{"compound": "BaNi3P8", "space_group": "Cmcm", "system": "(111) surface, no spin", "method": "r2SCAN", "remark": "perhaps lowered by a distortion", "surface energy γ [J/m²]": 0.47}
{"compound": "SmPdSb (11-24)", "space_group": "No. 194", "system": "SmPdSb termination above SmPdSb", "method": "r2SCAN", "surface energy γ [J/m²]": 0.94}
{"compound": "GaGe2Bi (110)", "space_group": "No. 122", "system": "6.4 Å film", "method": "r²SCAN+SOC", "surface energy γ [J/m²]": 0.61}
{"compound": "Ag2InGaSe4 (110)", "space_group": "No. 82", "method": "r2SCAN", "remark": "perhaps lowered by a distortion", "surface energy γ [J/m²]": 0.58}
{"compound": "Ca7MgZn8O16 (101)", "space_group": "No. 1", "method": "r2SCAN", "surface energy γ [J/m²]": 1.03}
{"compound": "SO2F2", "space_group": "Fmm2", "system": "(113) surface", "method": "r²SCAN+rVV10", "surface energy γ [J/m²]": 0.18}
{"compound": "Bi(CO3)F (013)", "space_group": "No. 38", "method": "r²SCAN+rVV10", "remark": "may be polar", "surface energy γ [J/m²]": 0.65}
{"compound": "cubic Cs2NaSbCl6 (210)", "method": "r²SCAN+rVV10", "surface energy γ [J/m²]": 0.28}
{"compound": "CaAlTaO5 (001)", "space_group": "No. 15", "method": "r2SCAN", "surface energy γ [J/m²]": 1.28}
{"compound": "monoclinic vanadium ditelluride (20-1)", "space_group": "No. 12", "method": "r²SCAN+rVV10", "surface energy γ [J/m²]": 0.23}
{"compound": "Cr4GeS8", "space_group": "F-43m", "system": "(110) surface, ending in S (out of CrS2) over CrS (out of CrS2) and Cr2GeS4", "method": "r2SCAN", "surface energy γ [J/m²]": 0.63}
{"compound": "barium magnesium rhenium oxide (Ba2MgReO6)", "space_group": "No. 225", "system": "(100)-oriented surface, half a layer of Ba termination above O", "method": "r2SCAN", "surface energy γ [J/m²]": 1.24}